{"formula": "trigonal Sr3Au4Zn2Al2", "sg": "P-3m1", "xc": "DFT (r2SCAN)", "absorption of a small sphere in water (400 to 700 nm) [μm²/μm³]": 23, "absorption of a small sphere in water (700 to 1350 nm) [μm²/μm³]": 7.1}
{"formula": "orthorhombic CaMgSi", "sg": "Pnma", "case": "hole-type charge carriers", "xc": "HSE06+SOC", "highest power factor over relaxation time (with a coefficient of at least 100 microvolt per K, 300 K) [×10¹⁰ W/(m K² s)]": 3.1}
{"formula": "LaAuS2", "sg": "Pc", "case": "Te substituting for S (next to 2 Au), 1 in 16", "xc": "vdW-DF", "remark": "doubtful: it includes the strain energy of another functional's geometry", "substitution energy [eV]": 1.1}
{"formula": "Sr2PdPt4As3", "sg": "P-4m2", "xc": "DFT (r2SCAN)", "unscreened plasma energy of free electrons [eV]": 3.95, "least unscreened plasma energy over polarisations [eV]": 2.87, "lowest plasmon [eV]": 13.81, "sunlight absorbed by an opaque piece [%]": 48, "daylight through a 10 nm film [%]": 30, "width of hyperbolic range [eV]": 0.00}
{"formula": "InPS4", "sg": "I-4", "lab value": "refractive index 2.4253 (at 508.6 nm, in the basal plane)", "xc": "HSE06, of the electrons alone, at long wavelengths", "birefringence": 0.051, "refractive index": 2.181}
{"formula": "tetragonal SmNi2Si2", "sg": "I4/mmm", "xc": "DFT (r2SCAN)", "elastic constant (C11) [GPa]": 253, "elastic constant (C12) [GPa]": 72.4, "elastic constant (C13) [GPa]": 100, "elastic constant (C33) [GPa]": 222, "elastic constant (C44) [GPa]": 91.3, "elastic constant (C66) [GPa]": 60.0}
{"formula": "trigonal KLa(SO4)2·H2O", "sg": "P3_221", "xc": "DFT (r2SCAN)", "mean Bader charge (K) [e]": 0.89, "mean Bader charge (La) [e]": 2.36, "mean Bader charge (H) [e]": 0.63, "mean Bader charge (S) [e]": 4.08, "mean Bader charge (O) [e]": -1.41}
{"formula": "cubic CaAgAl4", "sg": "F-43m", "xc": "revTPSS", "volume [Å³/atom]": 19}